Sr7PdGa16Te16Se16 [P2] was studied in HSEsol, where its theoretical density equals 5.26 g/cc and its formation energy with respect to competing phases equals 42 meV per atom. TiCu5 [Cmmm] was studied in DFT (r2SCAN), where its Bader partial charge averaged over Ti sites equals 1.44 e and its Bader partial charge averaged over Cu sites equals -0.29 e. Within r2SCAN+rVV10, amorphous Al₀.₅₁Mg₀.₂₉Y₀.₂O₀.₉₃₆N₀.₂₈ (remark: a learned potential made the glass) is found to have a mean Born effective charge (BEC) on aluminum atoms of 2.52 e, a mean Born effective charge (BEC) on magnesium atoms of 2.00 e, a mean Born effective charge (BEC) on nitrogen atoms of -2.33 e, a mean Born effective charge (BEC) on oxygen atoms of -2.06 e and a mean Born effective charge (BEC) on yttrium atoms of 3.53 e. CrV₂O₅ [Cc, No. 9] was studied in r2SCAN+U, where its elastic constant C46 equals -9.3 GPa. PdRhSe₃ [R3̄, No. 148] was studied in DFT (r2SCAN), where its perceptual lightness L* equals 77, its a* (CIELAB colour) equals 2, its b* equals -1 and its C* (CIELAB color) equals 3. Within DFT (r2SCAN), Ti₃Ru₂Sn₃ [P6̄2m, No. 189] is found to have a Bader partial charge averaged over Ti sites of 1.34 e, a Bader partial charge averaged over Ru sites of -1.42 e and a Bader partial charge averaged over Sn sites of -0.39 e. Within PET-OMat-S (machine-learned potential), CdBeSSe [P3m1, No. 156] is found to have an E_form of -0.64 eV atom⁻¹. Sr4PtO6 [R-3c] was studied in G0W0 with spin-orbit coupling, where its calculated energy band gap equals 4.41 eV. Ba₃CeVS₆ [R3̄c, No. 167] was studied in r2SCAN+rVV10, where its average Bader volume of Ba equals 26.1 Å^3, its average Bader volume of Ce equals 19.9 Å^3, its average Bader volume of V equals 10.7 Å^3 and its average Bader volume of S equals 29.2 Å^3. Interstitial Cu in CuScS2 [P3m1] (in the growth that favours it most) was studied in r2SCAN with HSE06 band edges, where its formation energy for EF in the middle of the band gap equals 0.57 eV. Al2S2Te [I41md] was studied in PET-MAD-S 1.6 (machine-learned potential), where its E_form equals -1.07 eV atom⁻¹. Within r2SCAN+rVV10, Cs₅SiAs₃ [Pnma, No. 62] is found to have an electron effective mass mn* (density of states) of 2.3 mₑ, an effective density of states at the conduction band edge at room temperature of 8.5e+19 per cm³, an energy difference between the first and second conduction bands of 0.00 eV, a hole effective mass of 3.1 mₑ, a mh* (DOS) of 3.8 mₑ and a VB effective density of states at room temperature of 1.9e+20 per cm³.